First-principles data

Crystal  Space group  System  Functional  Computed minimum vertical band gap [eV]
GaAl$_{2}$BAs$_{4}$  P3m1  on the lattice of GaAl2BP4  r2SCAN50  3.275